Calculated properties

Crystal, Space group, Case, Functional, Result
diamond (carbon), -, pair made of S at a substitutional site and B at a substitutional site, HSE06 hybrid DFT, transition level above valence band (+1/0) 3.80 eV; transition level below conduction band (+1/0) 1.51 eV; transition level above valence band (0/-1) 4.80 eV; transition level below conduction band (0/-1) 0.50 eV
MgGeTeO6, "P-31c, trigonal", F-on-O substitution, r2SCAN with HSE06 band edges, unpaired electrons (charge +1) 0.00; unpaired electrons (charge 0) 1; unpaired electrons (charge -1) 0.00